DFT results

formula & symmetry & theory & result \\
\hline
Ti$_3$Mn$_2$Fe & P4/mmm & PET-OMat-S (machine-learned potential) & unit cell volume (Z = 1) 78.99 Å³ \\
alpha-TiCl$_3$ & R$\bar{3}$ & rev-vdW-DF2 & cell volume (hexagonal axes, Z = 6) 536.5 Å³; volume per atom 22.36 Å³ \\
RhGa$_2$Ge & Cmcm & r2SCAN meta-GGA & unit cell volume (Z = 4) 257.1 Å³ \\
W$_2$O$_5$Cl$_2$ & Cmm2 & r2SCAN+U+rVV10 & unit-cell volume 332.5 Å³; number of formula units Z 2 \\
KNaPbN2 & P-4m2 & PET-MAD-S 1.6 (machine-learned potential) & unit-cell volume 104.8 Å³; number of formula units Z 1 \\
In(OH)3 & R-3 & SCAN & unit cell volume (hexagonal axes) 752.6 Å³; number of formula units Z 12 \\
MgCdZnO$_3$ & P2$_1$/m & r2SCAN meta-GGA & volume of the conventional unit cell 150.5 Å³; number of formula units Z 2; volume per atom 12.54 Å³ \\
Ca2AlNbO6 & P21/c & HSE06 hybrid DFT & volume of the conventional unit cell (Z = 2) 220.4 Å³ \\
MgIrP$_2$ & R3m & SevenNet-l3i5 (machine-learned potential) & unit-cell volume (hexagonal axes, 12 atoms) 247.9 Å³ \\
Ta$_3$NbC$_4$ & C2/c & GGA-PBE & volume of the unit cell 359.7 Å³; number of formula units Z 4 \\
GaAlSb$_2$ & R3m & PET-OMat-S (machine-learned potential) & cell volume V (hexagonal axes) 722.8 Å³; number of formula units Z 6; volume per atom 30.12 Å³ \\
monoclinic Sc$_2$O$_3$ & - & r2SCAN+rVV10 & conventional cell volume (30 atoms) 329.8 Å³ \\
W$_2$Si & Fddd & GGA-PBEsol & unit cell volume 686.4 Å³; number of atoms in the cell 48 \\
Ru$_3$Sb$_2$ & P$\bar{3}$m1 & r2SCAN meta-GGA & unit cell volume 88.97 Å³; number of formula units Z 1; volume per atom 17.79 Å³ \\
NbAuIn$_2$ & P4/mmm & DFT-LDA & unit cell volume 73.27 Å³; number of formula units Z 1 \\
Na$_2$CuP$_2$O$_7$ & C2/c & r2SCAN+U & unit cell volume (Z = 4) 609.6 Å³ \\
CO2 & Fm-3m & TPSS & unit cell volume 91.08 Å³; number of atoms in the cell 12 \\
Ti$_2$Mo$_2$S$_5$Se$_3$ & P3m1 & DFT-LDA & unit-cell volume 219.9 Å³; number of formula units Z 1 \\
Sc$_2$FeCuCo$_4$C$_2$ & I4/mmm & GGA-PBEsol & cell volume 217.6 Å³; number of formula units Z 2; volume per atom 10.88 Å³ \\
Se$_2$S & P1 & rev-vdW-DF2 & conventional cell volume (6 atoms) 173.3 Å³ \\
PbSe$_2$ & I4/mcm & r2SCAN+rVV10 & unit-cell volume (Z = 4) 321.0 Å³ \\
calcite-type GaBO3 & R-3c & GGA-PBE & volume of the unit cell (hexagonal axes, 30 atoms) 269.3 Å³ \\
Ti$_2$Ni$_2$In & P4$_2$/mnm & r2SCAN meta-GGA & unit cell volume (20 atoms) 294.4 Å³ \\
TlBa$_6$TiRu$_4$O$_{18}$ & P$\bar{3}$m1 & r2SCAN+rVV10 & unit-cell volume (Z = 1) 442.5 Å³ \\